{"compound": "Ba7Ga(BO3)6", "space_group": "R-3", "method": "DFT (r2SCAN)", "root-mean-square displacement of oxygen along the c axis at 298 K [Å]": 0.103, "rms thermal displacement of O atoms normal to the c axis at 298 K [Å]": 0.112}
{"compound": "Mg2CoWO6", "space_group": "No. 14", "method": "r2SCAN+U", "E_hull [meV per atom]": 72, "mass per unit volume [g/cc]": 6.23}
{"compound": "Sc2Mo2Ge2C", "space_group": "C2/m", "method": "DFT (r2SCAN)", "real dielectric function ε1(633 nm)": 9.1, "imaginary part of the relative permittivity at 633 nm": 20}
{"compound": "CaMg2Ga4", "space_group": "No. 139", "method": "DFT (PBEsol)", "formation enthalpy [eV/atom]": -0.26}
{"compound": "Sr2CuO2Br2", "space_group": "No. 139", "system": "T = 600 K", "method": "r2SCAN+rVV10", "median velocity of phonons carrying heat along the worst-conducting direction [km s⁻¹]": 0.99, "median heat-carrier lifetime in the least thermally conductive direction [ps]": 3.2}
{"compound": "TaCu2", "space_group": "Fd-3m", "system": "-0.8% biaxial strain in the (110) plane", "method": "DFT (PBEsol)", "V/N [Å³/atom]": 13.2}
{"compound": "Ag8SF6", "space_group": "No. 148", "system": "p-type carriers", "method": "r2SCAN with spin–orbit coupling", "remark": "The undoped crystal's own electrons and holes change the coefficient by 10 μV/K or more up to 10¹⁸ per cm³ at 300 K, up to 10²⁰ at 600 K and up to 10²⁰ at 900 K, and the second set's often at heavier doping and lower temperature too. Those values, of which some even have their sign reversed, hang on the gap, and on giving electrons and holes the same relaxation time. r2SCAN usually makes a gap too narrow. HSE06 gives these bands a gap of 1.08 eV", "(S²σ/τ)_max at room temperature [×10¹⁰ W/(m K² s)]": 20, "(S²σ/τ)_max at T = 600 K [×10¹⁰ W/(m K² s)]": 29, "(S²σ/τ)_max at T = 900 K [×10¹⁰ W/(m K² s)]": 28}
{"compound": "La16TbIr15O48", "space_group": "No. 2", "system": "(01-2) slab", "method": "DFT (r2SCAN)", "remark": "may be polar", "surface energy per unit area [J/m2]": 1.57}